Simulation summary

1. MnTiSe4 [P2/m, no. 10]: r2SCAN+rVV10 energy barrier for interlayer sliding 1.99 meV/Å^2
2. AgAlP2Se6 [P312, no. 149]: r2SCAN+rVV10 energy barrier for interlayer sliding 1.17 meV/Å^2
3. HoTeI [Pmmn]: r2SCAN+D4 energy barrier for interlayer sliding 3.78 meV/Å^2, energy barrier for interlayer sliding at the more resistant gap if two exist 3.78 meV/Å^2
4. Ti2PTe2 [R-3m, no. 166]: r2SCAN+rVV10 energy barrier for interlayer sliding 1.50 meV/Å^2, energy barrier for interlayer sliding at the more resistant gap if two exist 1.50 meV/Å^2
5. ScNbTe5 [P2_1/m, no. 11]: r2SCAN+rVV10 energy barrier for interlayer sliding 3.98 meV/Å^2, energy barrier for interlayer sliding at the more resistant gap if two exist 3.98 meV/Å^2
6. tantalum(IV) selenide (TaSe2) [Ama2, no. 40]: r2SCAN+D4 energy barrier for interlayer sliding 0.15 meV/Å^2, energy barrier for interlayer sliding at the more resistant gap if two exist 0.15 meV/Å^2
7. TiH6C2P2O6 [P63]: r2SCAN+rVV10 energy barrier for interlayer sliding 0.23 meV/Å^2, energy barrier for interlayer sliding at the more resistant gap if two exist 0.23 meV/Å^2
8. GeAs2Te4 [R-3m, no. 166]: r2SCAN+D4 energy barrier for interlayer sliding 1.90 meV/Å^2, energy barrier for interlayer sliding at the more resistant gap if two exist 1.90 meV/Å^2